Within r²SCAN, tetragonal Al$_{14}$Ru (P4$_2$/mnm, no. 136) is found to have an electric field gradient V$_{zz}$ at Ru of 1.37 ×10²¹ V/m², an EFG asymmetry (Ru) of 0.30, a Ru NQCC (absolute value) of 15.3 MHz and a Ru NQR frequency ν$_{NQR}$ (highest line) of 4.50 MHz.

K2NaPO4 (I-4) was studied in r²SCAN, where its energy separation ΔE to the next valence band equals 0.00 eV.

Within r²SCAN, orthorhombic CaLaPdSi$_3$ (Fmmm, no. 69) is found to have a free-carrier plasma energy without interband screening of 1.91 eV, a smallest principal Drude plasma energy ħω_p of 1.58 eV, a position of the lowest plasmon resonance of 14.02 eV, an absorptance averaged over the solar spectrum in the opaque limit of 53 %, a daylight transmittance of a 10 nm film of 25 % and a spectral width of the hyperbolic regime of 0.00 eV.

Within r²SCAN, the (010) surface of alpha-CN$_2$Sr (top layer CN2Sr, then CN2Sr) is found to have a Sr surface-atom displacement along the outward normal, referenced to the slab center of -0.18 angstrom, a C surface-atom displacement along the outward normal, referenced to the slab center of -0.11 angstrom and a N surface-atom displacement along the outward normal, referenced to the slab center of -0.12 angstrom.

The fluorine–vacancy complex (F$_{\mathrm{O}}$–V$_{\mathrm{O}}$) in m-HfO$_2$ was studied in PBE0, where its complex binding energy for (F$_{\mathrm{O}}$-V$_{\mathrm{O}}$)$^{+3}$ from F$_{\mathrm{O}}^{+1}$ + V$_{\mathrm{O}}^{+2}$ (positive if bound) equals -0.38 eV, its complex binding energy for (F$_{\mathrm{O}}$-V$_{\mathrm{O}}$)$^{+2}$ from F$_{\mathrm{O}}^{+1}$ + V$_{\mathrm{O}}^{+1}$ (positive if bound) equals -0.24 eV, its complex binding energy for (F$_{\mathrm{O}}$-V$_{\mathrm{O}}$)$^{+1}$ from F$_{\mathrm{O}}^{+1}$ + V$_{\mathrm{O}}^{0}$ (positive if bound) equals 0.02 eV, its complex binding energy for (F$_{\mathrm{O}}$-V$_{\mathrm{O}}$)$^{0}$ from F$_{\mathrm{O}}^{+1}$ + V$_{\mathrm{O}}^{-1}$ (positive if bound) equals 0.34 eV, its complex binding energy for (F$_{\mathrm{O}}$-V$_{\mathrm{O}}$)$^{-1}$ from F$_{\mathrm{O}}^{0}$ + V$_{\mathrm{O}}^{-1}$ (positive if bound) equals 0.50 eV and its complex binding energy for (F$_{\mathrm{O}}$-V$_{\mathrm{O}}$)$^{-2}$ from F$_{\mathrm{O}}^{0}$ + V$_{\mathrm{O}}^{-2}$ (positive if bound) equals 0.56 eV.

Nb2In11S4 (P-3m1) was studied in r²SCAN, where its total magnetic moment per atom equals 0.00 μ_B/atom.

TiTa3Si2 (Fmm2) was studied in r²SCAN, where its density ρ equals 11.31 g/cm³, its mean NN distance equals 2.586 angstrom, its length of lattice vector a equals 5.016 angstrom, its b lattice parameter equals 8.726 angstrom, its cell length c equals 8.683 angstrom and its mean Ti-site bond distance (CN = 15) equals 3.003 angstrom.

C8H8CuF6N4Sb (P-1) was studied in r2SCAN+rVV10, where its n-type DOS effective mass equals 14 mₑ, its effective DOS N$_c$ (T = 300 K) equals 1.4e+21 cm^-3, its energy separation to the next conduction band equals 0.00 eV, its hole eff. mass equals 6.2 mₑ, its valence-band density-of-states effective mass equals 11 mₑ and its N$_v$ at 300 K equals 9e+20 cm^-3.